Computed values

Compound  Space group  Theory  Result
monoclinic ordered Cd0.5Zn0.5S  Cm, #8  DFT (r2SCAN)  centre wavenumber of the strongest Raman band 67 cm⁻¹; area % of the strongest Raman peak 21; Raman scattering efficiency of the most intense mode 58 ×10⁻⁹ per cm per sr; Raman efficiency summed over all modes 280 ×10⁻⁹ per cm per sr; average electronic contribution to the dielectric constant 5.50
hexagonal tungsten dinitride  P6422, #181  DFT (r2SCAN)  centre wavenumber of the strongest Raman band 249 cm⁻¹; area % of the strongest Raman peak 64; Raman scattering efficiency of the most intense mode 5900 ×10⁻⁹ per cm per sr; Raman efficiency summed over all modes 9200 ×10⁻⁹ per cm per sr; average electronic contribution to the dielectric constant 9.00
melilite-type Nd2Be2SiO7  -  DFT (r2SCAN)  centre wavenumber of the strongest Raman band 292 cm⁻¹; average electronic contribution to the dielectric constant 3.49
CuInSiSe4  I-4  r2SCAN+rVV10 and r2SCAN  centre wavenumber of the strongest Raman band 179 cm⁻¹; area % of the strongest Raman peak 52; Raman scattering efficiency of the most intense mode 7300 ×10⁻⁹ per cm per sr; Raman efficiency summed over all modes 14000 ×10⁻⁹ per cm per sr; average electronic contribution to the dielectric constant 7.55
LiB6C  Amm2  DFT (r2SCAN)  centre wavenumber of the strongest Raman band 1501 cm⁻¹; area % of the strongest Raman peak 50; Raman scattering efficiency of the most intense mode 3000 ×10⁻⁹ per cm per sr; Raman efficiency summed over all modes 6100 ×10⁻⁹ per cm per sr; average electronic contribution to the dielectric constant 7.10
tetragonal sodium tetrathiophosphate  -  DFT (r2SCAN)  centre wavenumber of the strongest Raman band 412 cm⁻¹; area % of the strongest Raman peak 49; Raman scattering efficiency of the most intense mode 480 ×10⁻⁹ per cm per sr; Raman efficiency summed over all modes 970 ×10⁻⁹ per cm per sr; average electronic contribution to the dielectric constant 3.86
tetragonal AgInGeS4  I-4, #82  r2SCAN+rVV10 and r2SCAN  centre wavenumber of the strongest Raman band 283 cm⁻¹; area % of the strongest Raman peak 50; Raman scattering efficiency of the most intense mode 2800 ×10⁻⁹ per cm per sr; Raman efficiency summed over all modes 5500 ×10⁻⁹ per cm per sr; average electronic contribution to the dielectric constant 5.75
BeSO4  I-4  DFT (r2SCAN)  centre wavenumber of the strongest Raman band 1075 cm⁻¹; area % of the strongest Raman peak 48; Raman scattering efficiency of the most intense mode 62 ×10⁻⁹ per cm per sr; Raman efficiency summed over all modes 130 ×10⁻⁹ per cm per sr; average electronic contribution to the dielectric constant 2.34
Sr2YAlS5  Cmc21  DFT (r2SCAN)  centre wavenumber of the strongest Raman band 316 cm⁻¹; area % of the strongest Raman peak 24; Raman scattering efficiency of the most intense mode 180 ×10⁻⁹ per cm per sr; Raman efficiency summed over all modes 730 ×10⁻⁹ per cm per sr; average electronic contribution to the dielectric constant 4.84
monoclinic BaBe(PO4)F  Cc, #9  DFT (r2SCAN)  centre wavenumber of the strongest Raman band 986 cm⁻¹; area % of the strongest Raman peak 34; Raman scattering efficiency of the most intense mode 33 ×10⁻⁹ per cm per sr; Raman efficiency summed over all modes 99 ×10⁻⁹ per cm per sr; average electronic contribution to the dielectric constant 2.71
monoclinic InV3O9  C2/c, #15  DFT (r2SCAN)  centre wavenumber of the strongest Raman band 1007 cm⁻¹; area % of the strongest Raman peak 30; Raman scattering efficiency of the most intense mode 330 ×10⁻⁹ per cm per sr; Raman efficiency summed over all modes 1100 ×10⁻⁹ per cm per sr; average electronic contribution to the dielectric constant 3.55
monoclinic stannous monofluorophosphate  P21/c, #14  r2SCAN+rVV10 and r2SCAN  centre wavenumber of the strongest Raman band 247 cm⁻¹; area % of the strongest Raman peak 27; Raman scattering efficiency of the most intense mode 110 ×10⁻⁹ per cm per sr; Raman efficiency summed over all modes 410 ×10⁻⁹ per cm per sr; average electronic contribution to the dielectric constant 3.11